DFT results

We ran r2SCAN+D3 on (PH3Cl2)(BrCl) (space group Cm) and found that its total spin moment is 0.00 μB/formula unit. When Hg4I (space group P6/mmm, no. 191) is calculated with r2SCAN+rVV10, the total spin moment is 0.00 μB/formula unit. When cubic Laves phase V2Hf is calculated with PBE0 (remark: in its own antiferromagnetic order), the total spin moment is 0.00 μB/formula unit. When Co2V2O7 (space group C2/m) is calculated with HSEsol (remark: other calculations of this phase find no net moment), the total spin moment is 6.00 μB/formula unit. When Al4CuMgO8 (space group F-43m, no. 216) is calculated with GGA-PBE (remark: another spin order may be lower), the total spin moment is 1.00 μB/formula unit. When Sr2LaInS4 (space group Cmmm) is calculated with r2SCAN+rVV10, the total spin moment is 0.00 μB/formula unit. We ran r2SCAN+rVV10 on ZnBeK2As2 (space group Pmmn, no. 59) and found that its total spin moment is 0.00 μB/formula unit. When SnO (space group P212121) is calculated with r²SCAN, the total spin moment is 0.00 μB/formula unit. When HfSc4N4 (space group I4/m, no. 87) is calculated with r²SCAN, the total spin moment is 0.00 μB/formula unit. We ran r2SCAN+U on Cu2YO4 (space group C2/c, no. 15) and found that its total spin moment is 0.00 μB/formula unit. When CeCuAl (space group P-62m) is calculated with rMS-RPBEl, the total spin moment is 0.97 μB/formula unit. We ran BEEF-vdW on Fe3Co2Ni7 (space group C2) (remark: another spin order may be lower) and found that its total spin moment is 15.60 μB/formula unit. When Nb3ZrC4 (space group Cmmm, no. 65) is calculated with r²SCAN, the total spin moment is 0.00 μB/formula unit. When Nb2TiVS6O2 (space group C2/m) is calculated with GGA-PBEsol (remark: another spin order may be lower), the total spin moment is 1.73 μB/formula unit. When VRu4Si3 (space group Im-3m) is calculated with r²SCAN (remark: the magnetic order is undecided), the total spin moment is 1.00 μB/formula unit. We ran r²SCAN on ThCa2S3 (space group P4/nmm, no. 129) and found that its total spin moment is 0.00 μB/formula unit. When Ir3YbGe2 (space group Imma, no. 74) is calculated with r²SCAN, the total spin moment is 0.00 μB/formula unit. When ZrAlMnO5 (space group P-1, no. 2) is calculated with r2SCAN+U (remark: the magnetic order is undecided), the total spin moment is 2.0 μB/formula unit. When GdKI4 (space group P2/m, no. 10) is calculated with HSE, the total spin moment is 0.00 μB/formula unit. When MnLaAs (space group P4/nmm, no. 129) is calculated with rVV10 (remark: another spin order may be lower), the total spin moment is 1.08 μB/formula unit. We ran r²SCAN on Mn5MoV6 (space group Immm, no. 71) and found that its total spin moment is 1.20 μB/formula unit. When Sn7MnHf10 (space group P-31m, no. 162) is calculated with GGA-PBE, the total spin moment is 0.00 μB/formula unit. When BaTi2PdAs4 (space group Pmmn) is calculated with r²SCAN, the total spin moment is 0.00 μB/formula unit. We ran HSE on AlInS2 (space group C2/c, no. 15) and found that its total spin moment is 0.00 μB/formula unit.